First-principles data

According to r2SCAN+SOC, negative charge carriers (e⁻) in magnesium germanium phosphide in P-4m2 (remark: The undoped crystal's own electrons and holes change the coefficient by 10 μV/K or more up to 10¹⁸ per cm³ at 600 K and up to 10¹⁹ at 900 K, and the second set's often at heavier doping and lower temperature too. Those values hang on the gap, and on giving electrons and holes the same relaxation time. r2SCAN usually makes a gap too narrow. HSE06 gives these bands a gap of 1.01 eV) has a Seebeck coefficient at 900 K (doping 1e+18 per cm³) of -183 μV/K, a Seebeck coefficient at 900 K (doping 1e+19 per cm³) of -279 μV/K, a Seebeck coefficient at 900 K (doping 1e+20 per cm³) of -172 μV/K and a Seebeck coefficient at 900 K (doping 1e+21 per cm³) of -92 μV/K. At the HSE06+SOC level, negative charge carriers (e⁻) in Sn2Na3ClF6 in R-3c shows a Seebeck coefficient at 900 K (doping 1e+18 per cm³) of -692 μV/K, a Seebeck coefficient at 900 K (doping 1e+19 per cm³) of -494 μV/K, a Seebeck coefficient at 900 K (doping 1e+20 per cm³) of -297 μV/K and a Seebeck coefficient at 900 K (doping 1e+21 per cm³) of -114 μV/K. According to r2SCAN+SOC, negative charge carriers (e⁻) in benitoite-type MgKP3O9 has a Seebeck coefficient at 900 K (doping 1e+18 per cm³) of -555 μV/K, a Seebeck coefficient at 900 K (doping 1e+19 per cm³) of -358 μV/K and a Seebeck coefficient at 900 K (doping 1e+20 per cm³) of -174 μV/K. According to HSE06+SOC, negative charge carriers (e⁻) in Mg3SeS2 in Immm has a Seebeck coefficient at 900 K (doping 1e+18 per cm³) of -590 μV/K, a Seebeck coefficient at 900 K (doping 1e+19 per cm³) of -392 μV/K, a Seebeck coefficient at 900 K (doping 1e+20 per cm³) of -204 μV/K and a Seebeck coefficient at 900 K (doping 1e+21 per cm³) of -65 μV/K. At the r2SCAN+SOC level, electrons in LaAl3(BO3)4 in R32 (remark: The electrons are so heavy that they may hop rather than move in bands, which the calculation assumes) shows a Seebeck coefficient at 900 K (doping 1e+18 per cm³) of -823 μV/K, a Seebeck coefficient at 900 K (doping 1e+19 per cm³) of -625 μV/K, a Seebeck coefficient at 900 K (doping 1e+20 per cm³) of -426 μV/K and a Seebeck coefficient at 900 K (doping 1e+21 per cm³) of -227 μV/K. At the r2SCAN+SOC level, negative charge carriers (e⁻) in calcium stannate in Imma shows a Seebeck coefficient at 900 K (doping 1e+18 per cm³) of -515 μV/K, a Seebeck coefficient at 900 K (doping 1e+19 per cm³) of -318 μV/K and a Seebeck coefficient at 900 K (doping 1e+20 per cm³) of -141 μV/K. According to HSE06+SOC, electrons in MgCdSn2As4 in I-4 has a Seebeck coefficient at 900 K (doping 1e+18 per cm³) of -303 μV/K and a Seebeck coefficient at 900 K (doping 1e+19 per cm³) of -139 μV/K. At the HSE06+SOC level, holes in Ba3ZnPtO6 in R-3c shows a Seebeck coefficient at 900 K (doping 1e+18 per cm³) of 774 μV/K, a Seebeck coefficient at 900 K (doping 1e+19 per cm³) of 575 μV/K, a Seebeck coefficient at 900 K (doping 1e+20 per cm³) of 376 μV/K and a Seebeck coefficient at 900 K (doping 1e+21 per cm³) of 173 μV/K. According to r2SCAN+SOC, p-type transport in ordered In0.5Al0.5Sb in I-42d (remark: The undoped crystal's own electrons and holes change the coefficient by 10 μV/K or more up to 10¹⁸ per cm³ at 900 K, and the second set's often at heavier doping and lower temperature too. Those values hang on the gap, and on giving electrons and holes the same relaxation time. r2SCAN usually makes a gap too narrow. HSE06 gives these bands a gap of 1.15 eV) has a Seebeck coefficient at 900 K (doping 1e+18 per cm³) of 528 μV/K, a Seebeck coefficient at 900 K (doping 1e+19 per cm³) of 384 μV/K, a Seebeck coefficient at 900 K (doping 1e+20 per cm³) of 201 μV/K and a Seebeck coefficient at 900 K (doping 1e+21 per cm³) of 82 μV/K. At the HSE06+SOC level, p-type transport in Ge3TeSe2 in P3m1 shows a Seebeck coefficient at 900 K (doping 1e+19 per cm³) of 337 μV/K, a Seebeck coefficient at 900 K (doping 1e+20 per cm³) of 240 μV/K and a Seebeck coefficient at 900 K (doping 1e+21 per cm³) of 101 μV/K. According to HSE06+SOC, p-type transport in Sr2LiSi3 in Fddd has a Seebeck coefficient at 900 K (doping 1e+18 per cm³) of -30 μV/K, a Seebeck coefficient at 900 K (doping 1e+19 per cm³) of -27 μV/K, a Seebeck coefficient at 900 K (doping 1e+20 per cm³) of 9 μV/K and a Seebeck coefficient at 900 K (doping 1e+21 per cm³) of 68 μV/K. At the HSE06+SOC level, p-type transport in In2BaP2 in P21/m shows a Seebeck coefficient at 900 K (doping 1e+18 per cm³) of 542 μV/K, a Seebeck coefficient at 900 K (doping 1e+19 per cm³) of 414 μV/K, a Seebeck coefficient at 900 K (doping 1e+20 per cm³) of 223 μV/K and a Seebeck coefficient at 900 K (doping 1e+21 per cm³) of 66 μV/K.